Task: estimate the r2SCAN+rVV10 result for Zn3YSb3 [P6_3/mmc, No. 194].
Answer: volume of the unit cell (14 atoms) 361.6 Å³

Q: What does r2SCAN give for NbTaCs2O6 [P4/mmm, No. 123]?
A: The volume of the unit cell is 139.4 Å³, the number of formula units Z is 1 and the volume per atom is 13.94 Å³.

Q: What does PBEsol give for Sc5GeS4 [I4/m, No. 87]?
A: The volume of the unit cell is 353.9 Å³ and the number of atoms in the cell is 20.

Q: What does SevenNet-0 (machine-learned potential) give for PtMoTi3 [Cmcm, No. 63]?
A: The volume of the unit cell is 316.8 Å³ and the number of atoms in the cell is 20.

Task: estimate the r2SCAN result for Ga2O3 [P6_1, No. 169].
Answer: volume of the unit cell (Z = 6) 402.0 Å³ and volume per atom 13.40 Å³

Q: What does PBE give for LaB6 [Pm-3m, No. 221]?
A: The volume of the unit cell (7 atoms) is 71.70 Å³ and the volume per atom is 10.24 Å³.

Q: What does PBEsol give for Al8Cd2Sb2AsP5Se2 [Pm, No. 6]?
A: The volume of the unit cell is 472.0 Å³ and the number of formula units Z is 1.

Q: What does r2SCAN give for YNiCuSi2 [I-4m2]?
A: The volume of the unit cell is 151.5 Å³ and the number of formula units Z is 2.

Q: What does r2SCAN give for GdCoSi2 [Amm2]?
A: The volume of the unit cell is 266.2 Å³ and the number of atoms in the cell is 16.

Q: What does r2SCAN+rVV10 give for WO2I2 [P4/mmm, No. 123]?
A: The volume of the unit cell is 132.8 Å³, the number of atoms in the cell is 5 and the volume per atom is 26.56 Å³.

Task: estimate the r2SCAN result for ZrAsSe [Immm, No. 71].
Answer: volume of the unit cell (12 atoms) 247.9 Å³

Task: estimate the LDA result for SiI3 [R-3, No. 148].
Answer: volume of the unit cell (hexagonal axes) 878.2 Å³ and number of atoms in the cell 24

Task: estimate the HSE06 result for Cu4Cr [C2/m, No. 12].
Answer: volume of the unit cell 118.2 Å³, number of atoms in the cell 10 and volume per atom 11.82 Å³

Task: estimate the PET-OMat-S (machine-learned potential) result for SnCsBrCl2 perovskite [P4/mmm, No. 123].
Answer: volume of the unit cell (5 atoms) 187.7 Å³

Q: What does HISS+SOC give for Pt2V [I4/mmm, No. 139]?
A: The volume of the unit cell (6 atoms) is 86.27 Å³.

Task: estimate the r2SCAN result for Au2GeSe3 [Imm2, No. 44].
Answer: volume of the unit cell (12 atoms) 303.8 Å³ and volume per atom 25.32 Å³